Calculated properties

Calculations on KLiIrCl₆ [P3̄1c, trigonal] with r2SCAN+rVV10 yield an effective density of states for holes at T = 300 K of 2.7e+20 per cm³, a VB1–VB2 splitting in the spin channel of the VBM of 0.00 eV and an energy distance to the opposite-spin VBM of 0.18 eV.

Calculations on MgTi8O16 [P1] with r2SCAN+U yield an effective density of states for holes at T = 300 K of 1.6e+20 per cm³ and a VB1–VB2 splitting in the spin channel of the VBM of 0.23 eV.

Calculations on Na2NbI6 [R-3] with r2SCAN+rVV10 yield an effective density of states for holes at T = 300 K of 6.8e+19 per cm³, a VB1–VB2 splitting in the spin channel of the VBM of 0.96 eV and an energy distance to the opposite-spin VBM of 0.86 eV.

Calculations on UAm₃O₇ [Cmcm, orthorhombic] with r2SCAN+U yield an effective density of states for holes at T = 300 K of 1.1e+20 per cm³, a VB1–VB2 splitting in the spin channel of the VBM of 0.07 eV and an energy distance to the opposite-spin VBM of 2.68 eV.

With r2SCAN+U, we obtain for Ca₂HfVO₆ [P2₁/c, monoclinic] an effective density of states for holes at T = 300 K of 4e+20 per cm³, a VB1–VB2 splitting in the spin channel of the VBM of 0.00 eV and an energy distance to the opposite-spin VBM of 1.59 eV.

Calculations on PaPuN₂Se [I4mm, tetragonal] with r²SCAN yield an effective density of states for holes at T = 300 K of 2.5e+21 per cm³, a VB1–VB2 splitting in the spin channel of the VBM of 0.07 eV and an energy distance to the opposite-spin VBM of 1.44 eV.

Calculations on K₂YNb₆Cl₁₈ [R3̄, rhombohedral] with r²SCAN yield an effective density of states for holes at T = 300 K of 8.8e+20 per cm³, a VB1–VB2 splitting in the spin channel of the VBM of 0.81 eV and an energy distance to the opposite-spin VBM of 0.84 eV.

Calculations on Ba8CoNb6O24 [P-3m1] with r2SCAN+U yield an effective density of states for holes at T = 300 K of 2.2e+20 per cm³, a VB1–VB2 splitting in the spin channel of the VBM of 0.01 eV and an energy distance to the opposite-spin VBM of 0.40 eV.

With r²SCAN, we obtain for LaAgCu2F8 [I-4] an effective density of states for holes at T = 300 K of 1.3e+21 per cm³, a VB1–VB2 splitting in the spin channel of the VBM of 0.23 eV and an energy distance to the opposite-spin VBM of 0.00 eV.

With r²SCAN, we obtain for CsCr₅Se₈ [C2/m, monoclinic] an effective density of states for holes at T = 300 K of 8.6e+19 per cm³, a VB1–VB2 splitting in the spin channel of the VBM of 0.03 eV and an energy distance to the opposite-spin VBM of 0.26 eV.

With r²SCAN, we obtain for Tl3CdNp2O9 [P-3m1] an effective density of states for holes at T = 300 K of 1.2e+20 per cm³, a VB1–VB2 splitting in the spin channel of the VBM of 0.03 eV and an energy distance to the opposite-spin VBM of 0.01 eV.

With r2SCAN+U, we obtain for Al₉CrO₁₂(BO₃)₂ [P1, triclinic] an effective density of states for holes at T = 300 K of 5e+20 per cm³, a VB1–VB2 splitting in the spin channel of the VBM of 0.10 eV and an energy distance to the opposite-spin VBM of 1.24 eV.

Calculations on La₂ZnRuO₆ [R3̄, rhombohedral] with r²SCAN yield an effective density of states for holes at T = 300 K of 6.6e+20 per cm³, a VB1–VB2 splitting in the spin channel of the VBM of 1.81 eV and an energy distance to the opposite-spin VBM of 0.44 eV.

Calculations on RbMoBr₃Cl₃ [Cm, monoclinic] with r2SCAN+U+rVV10 yield an effective density of states for holes at T = 300 K of 3.5e+20 per cm³, a VB1–VB2 splitting in the spin channel of the VBM of 0.03 eV and an energy distance to the opposite-spin VBM of 0.05 eV.

Calculations on Cu₂O(SeO₃) [P2₁3, cubic] with r²SCAN yield an effective density of states for holes at T = 300 K of 1.2e+21 per cm³, a VB1–VB2 splitting in the spin channel of the VBM of 0.00 eV and an energy distance to the opposite-spin VBM of 0.22 eV.

With r2SCAN+U, we obtain for Mn₃O₄F₂ [C2/m, monoclinic] an effective density of states for holes at T = 300 K of 2.9e+20 per cm³, a VB1–VB2 splitting in the spin channel of the VBM of 0.01 eV and an energy distance to the opposite-spin VBM of 0.04 eV.